Computed values

Task: estimate the r2SCAN result for CrUOSe2 (C2/m).
Answer: energy above the convex hull 21 meV per atom, cohesive energy E$_{c}$ 5.26 eV atom⁻¹, N(E$_{F}$) 0.63 per eV per atom, Sommerfeld constant without mass enhancement 7.35 mJ/(mol K²), mass per unit volume 8.37 g/cm3 and energy of formation including the spin-orbit interaction -1.870 eV atom⁻¹

Task: estimate the r2SCAN result for SrGaO(BO$_{3}$) (#56).
Answer: S$_{vib}$ at 50 K 11.9 J/(mol K), S$_{vib}$ at 100 K 39.9 J/(mol K), S$_{vib}$ at 200 K 92.4 J/(mol K), S$_{vib}$ at 298 K 135.8 J/(mol K), S$_{vib}$ at 600 K 231.7 J/(mol K) and S$_{vib}$ at 1000 K 312.9 J/(mol K)